## Cr4Ba2SiAs3 (P4mm, tetragonal)
PBE results
cell volume V: 215.8 Å³
number of formula units Z: 1